First-principles data

In0.5Ga0.5As0.6875Sb0.3125/In0.4375Al0.5625As0.5625Sb0.4375 on InAs(001)
functional: HSE06 with spin–orbit coupling
electron barrier from the first layer into the second: 0.675 eV
hole barrier from the first layer into the second: 0.269 eV
calculated first layer's gap: 0.175 eV
calculated second layer's gap: 1.119 eV

Si/Ge heterojunction on Si₀.₅₉₃₇₅Ge₀.₄₀₆₂₅(110)
functional: HSE06 with spin–orbit coupling
electron barrier from the first layer into the second: 0.374 eV
hole barrier from the first layer into the second: -0.870 eV
calculated first layer's gap: 1.00 eV
calculated second layer's gap: 0.508 eV
expt.: the interface of Si with Ge: conduction band offset = 0.26 eV (in size, capacitance-voltage), valence band offset = 0.17 eV (Ge's edge is the higher, Si overlayer on f substrate, photoemission)

ZnO/Mg0.3125Zn0.6875O on GaN(0001)
functional: HSE06 with spin–orbit coupling
electron barrier from the first layer into the second: 0.417 eV
calculated first layer's gap: 2.459 eV
calculated second layer's gap: 3.141 eV

AlSb/AlₓGa₁₋ₓSb (x = 0.5) heterojunction on Al₀.₅Ga₀.₅Sb(001)
functional: HSE06 with spin–orbit coupling
electron barrier from the first layer into the second: -0.085 eV
hole barrier from the first layer into the second: -0.226 eV
calculated first layer's gap: 1.500 eV
calculated second layer's gap: 1.190 eV

GaSb/AlSb on GaAs0.3Sb0.7(110)
functional: HSE06 with spin–orbit coupling
electron barrier from the first layer into the second: -0.0342 eV
hole barrier from the first layer into the second: 0.408 eV
calculated first layer's gap: 0.572 eV
calculated second layer's gap: 0.946 eV
expt.: the interface of GaSb with AlSb: conduction band offset = 0.487 eV (AlSb's edge is the higher, 300 K), valence band offset = 0.4 eV (GaSb's edge is the higher, 300 K)

In0.875Al0.125P0.625Sb0.375/AlSb on GaSb(001)
functional: HSE06 with spin–orbit coupling
electron barrier from the first layer into the second: 0.800 eV
hole barrier from the first layer into the second: -0.049 eV
calculated first layer's gap: 0.706 eV
calculated second layer's gap: 1.456 eV

InₓGa₁₋ₓP (x = 0.4375)/GaAs heterojunction on GaAs(110)
functional: HSE06 with spin–orbit coupling
electron barrier from the first layer into the second: -0.171 eV
hole barrier from the first layer into the second: -0.467 eV
calculated first layer's gap: 1.942 eV
calculated second layer's gap: 1.304 eV

In0.0625Al0.9375As/In0.5Ga0.5As0.625P0.375 on In0.0625Al0.9375As(001)
functional: HSE06 with spin–orbit coupling
electron barrier from the first layer into the second: -0.377 eV
hole barrier from the first layer into the second: -0.427 eV
calculated first layer's gap: 1.973 eV
calculated second layer's gap: 1.169 eV

In₀.₃₇₅Al₀.₃₁₂₅Ga₀.₃₁₂₅As/InP heterojunction on InP(110)
functional: HSE06 with spin–orbit coupling
electron barrier from the first layer into the second: -0.013 eV
hole barrier from the first layer into the second: 0.318 eV
calculated first layer's gap: 1.079 eV
calculated second layer's gap: 1.384 eV

KTaO₃/AgTaₓSb₁₋ₓO₃ (x = 0.75) heterojunction on AgTa₀.₇₅Sb₀.₂₅O₃(001)
functional: a dielectric-dependent hybrid with spin–orbit coupling
remark: this method failed a lab check: barrier for electrons
electron barrier from the first layer into the second: 0.289 eV

PbZrₓTi₁₋ₓO₃ (x = 0.25)/SrHfₓSn₁₋ₓO₃ (x = 0.75) heterojunction on PbZr₀.₂₅Ti₀.₇₅O₃(001)
functional: a dielectric-dependent hybrid with spin–orbit coupling
remark: this method failed a lab check: barrier for electrons
electron barrier from the first layer into the second: 2.88 eV

In0.5Ga0.5As/In0.9375Al0.0625P on InP(001)
functional: HSE06 with spin–orbit coupling
electron barrier from the first layer into the second: 0.379 eV
hole barrier from the first layer into the second: 0.452 eV
calculated first layer's gap: 0.652 eV
calculated second layer's gap: 1.483 eV